DFT results

## 3R-calcium digermanide [R-3m]
optB86b-vdW results
density ρ: 4.32 g/cc
ΔE vs. competing phases: -38 meV per atom
density of states at the Fermi level: 0.17 per eV per atom

## MgTiO3 (magnesium titanium trioxide) [Cmcm]
r²SCAN results
lowest Γ-point phonon frequency excluding acoustic modes (imaginary reported as negative): -87.79 cm-1
relative permittivity εr (electronic contribution, averaged over directions): 5.184
directionally averaged long-wavelength refractive index: 2.277
experiment: MgTiO3 (geikielite (hexagonal), R-3): refractive index = 2.19 (mean index)

## NbNi2TeSe [Pnma]
r2SCAN+rVV10 results
unscreened plasma energy of the conduction electrons: 2.65 eV
smallest eigenvalue of the unscreened plasma frequency tensor: 0.63 eV
lowest plasmon energy ħω_pl: 18.96 eV
solar energy absorption of an opaque layer: 51 %
daylight transmittance of a 10 nm film: 29 %
spectral width of the indefinite-permittivity range: 0.02 eV

## Li3CrCl6 [R-3]
r2SCAN+U results
magnetic moment per atom: 0.3 μ_B/atom

## HfZn2Ga5 [C2/m]
r²SCAN results
shear modulus of elasticity: 34.2 GPa
elastic modulus: 89.9 GPa
Poisson ratio (ν): 0.32
density ρ: 8.17 g/cc
bulk modulus of elasticity: 77.3 GPa
universal anisotropy index A^U: 1.8

## Pd12Cu6Sb [R-3]
r²SCAN results
ΔEf: -0.1 eV atom⁻¹

## tetragonal tungsten monoboride
r²SCAN results
total DOS at the Fermi energy calculated with SOC: 0.29 per eV per atom
SOC-corrected cohesive energy: 7.25 eV atom⁻¹
experiment: cohesive energy = 7.73 eV per atom (tetragonal, atomization energy from thermochemical data at 298 K)

## As4SeO7 [P-1]
r2SCAN+D3(BJ) results
remark: doubtful: it includes the strain energy of another functional's geometry
ΔEf: -1.1 eV atom⁻¹

## ZrSnSe3S [Pmn21], Sn-119 Mossbauer data
r2SCAN+rVV10 results
Sn Mössbauer isomer shift with respect to CaSnO3 or SnO2: 1.41 mm/s
tin quadrupole splitting Δ: -0.55 mm/s
electric field gradient Vzz at Sn: 6.66 ×10²¹ V/m²
asymmetry parameter of the electric field gradient at Sn: 0.02

## ScO2 (scandium dioxide) [I41/amd]
r2SCAN+rVV10 results
density of states N(E) averaged over approximately EF ± 0.2 eV: 1.426 states/eV per atom
relative energy E_rel (reference: C2/m structure): 544.8 meV per atom

## CaMg2AgAu4 [R-3m]
r²SCAN results
unscreened plasma frequency: 5.76 eV
RMS Fermi velocity: 8.82 ×10⁵ m/s
λ × ρ0: 13.8 ×10⁻¹⁶ Ω m²
lowest Drude plasma frequency: 4.68 eV
plasma frequency along the direction where it is highest: 6.23 eV
product of resistivity and electron mean free path along the most favourable axis: 12.0 ×10⁻¹⁶ Ω m²

## Ga6AlN2As5 [Cm], [010] axis strained uniaxially by -2.4%
r²SCAN results
E_strain: 4.948 meV per atom
uniaxial tensile stress (negative in compression): -3.548 GPa

## La2PdO2 [I4/mmm]
GGA-PBEsol results
ΔEf: -2.5 eV atom⁻¹

## Li3TiV2O6 [P-1]
r2SCAN+U shifted to the HSE06 gap results
theoretical onset–gap separation (E_onset − E_gap): 0.10 eV
photon energy hν at the 10 per micron onset of direct absorption: 1.78 eV
ideal solar cell efficiency η (thickness L = 0.5 μm, direct absorption): 27.1 %

## smithsonite (zinc(II) carbonate)
r2SCAN+D4 results
elastic stiffness constant C33: 169 GPa
elastic stiffness constant C44: 47.3 GPa
elastic stiffness constant C66: 76.7 GPa

## Na3Ni2SbO6 [C2/m]
r2SCAN+U results
maximum phonon frequency ω_max at the Gamma point (no NAC): 622 cm-1